Ba5Pt2Ge (barium platinum germanide) (I4/mcm) by DFT (r2SCAN) => theoretical band gap 0.0 eV
Co2(TeO3)F2 (Pnma) by r2SCAN+U => mean Bader charge (Co) 1.50 e, mean Bader charge (Te) 2.38 e, mean Bader charge (O) -1.25 e, mean Bader charge (F) -0.81 e
SrLa3Cr4O12 (strontium lanthanum chromium oxide) (Cm) by hybrid DFT (HSE06) => sizes of the largest moments within atomic spheres (Cr) 2.29 μB
C13H11BrN2O (P-1) by r2SCAN+rVV10 shifted to the HSE06 gap => onset of direct absorption at 1 per μm 3.65 eV, theoretical onset above band gap 0.11 eV, onset of direct absorption at 10 per μm 3.66 eV, direct absorption at 589 nm 0.00 per μm, efficiency of an ideal solar cell 0.5 μm thick by direct absorption 0.7 %